Calculated properties

## IrNi2La6 [P21/c]
r2SCAN results
La 5d orbital occupancy per atom: 2.2
band center ε_5d − E_F of occupied La states: -1.67 eV
La 4f orbital occupancy per atom: 0.2
band center ε_4f − E_F of occupied La states: -1.71 eV
Ni 3d orbital occupancy per atom: 8.8
band center ε_3d − E_F of occupied Ni states: -1.97 eV

## PdMo4Ta5 [P4/mmm]
r2SCAN results
V_zz at the Pd nucleus: -5.48 ×10²¹ V/m²
η of the EFG at Pd: 0.00
Pd quadrupolar coupling constant C_Q (absolute value): 87.5 MHz
highest zero-field quadrupole resonance frequency of the Pd nuclei: 26.2 MHz

## SnSrOSe [Pnma]
r2SCAN+rVV10 results
V_zz at the O nucleus: 6.28 ×10²¹ V/m²
η of the EFG at O: 0.00
O quadrupolar coupling constant C_Q (absolute value): 3.88 MHz
highest zero-field quadrupole resonance frequency of the O nuclei: 1.17 MHz
V_zz at the Se nucleus: -14.1 ×10²¹ V/m²
η of the EFG at Se: 0.29

## NbAcNaN3 [C2/c]
r2SCAN results
effective mass of electrons at an angle of 13° to [101]: 0.33 mₑ
effective mass of electrons at an angle of 12° to [10−1]: 0.68 mₑ
electron effective mass m_e* along the b direction: 1.0 mₑ

## NiRuSi2 [P21]
r2SCAN results
magnetic moment: 0.0 μ_B/atom

## Al13Au9La4 [P-6m2]
r2SCAN results
unscreened Drude plasma energy: 3.63 eV
minimum unscreened plasma energy over polarizations: 2.67 eV
lowest plasmon energy ħω_pl: 13.66 eV
−ε′/ε″ (633 nm): 0.09
α_s (opaque sample): 40 %
daylight transmittance of a 10 nm film: 26 %

## TiGeO4 [P21/c]
GW (G0W0 from r2SCAN) results
computed smallest direct gap: 3.48 eV
quasiparticle weight at the valence band maximum: 0.74
CBM quasiparticle weight Z: 0.75
computed energy gap including spin-orbit interaction: 3.48 eV
computed direct band gap with SOC: 3.48 eV

## Nb4CrN5 [I4/m], (100) surface, 6.9 Å film
r2SCAN results
electron work function: 3.1 eV